{"compound": "MgNi₄O₈", "space_group": "R3̄m", "system": "start: r²SCAN", "method": "spin-polarised G0W0@r²SCAN (with r²SCAN+U's spin-orbit coupling added)", "splitting between majority- and minority-spin CBMs in r²SCAN-based G0W0 with spin-orbit interaction [eV]": 0.00, "energy of the lowest unoccupied d level above the conduction band minimum (G0W0 on r2SCAN, with SOC) [eV]": 0.00}